Computed values

AgMg₂InS₄ [No. 31], temperature: 300, mass of: Ag, mass: 300.0 | Boltzmann equation in r2SCAN, with Ag's mass set to 300 | mean lattice thermal conductivity at 300 K by the Boltzmann equation in r2SCAN, with one element's mass changed 2.16 W/(m K) | lattice thermal conductivity in its best direction at 300 K by the Boltzmann equation in r2SCAN, with one element's mass changed 2.78 W/(m K) | lattice thermal conductivity in its worst direction at 300 K by the Boltzmann equation in r2SCAN, with one element's mass changed 1.68 W/(m K) | ratio of the best direction's lattice thermal conductivity to the worst's at 300 K by the Boltzmann equation in r2SCAN, with one element's mass changed 1.65 | mean lattice thermal conductivity with one isotope of each element at 300 K by the Boltzmann equation in r2SCAN, with one element's mass changed 2.19 W/(m K) | mean width of the phonons, as a share of their frequency, at 300 K by the Boltzmann equation in r2SCAN, with one element's mass changed 2.26 %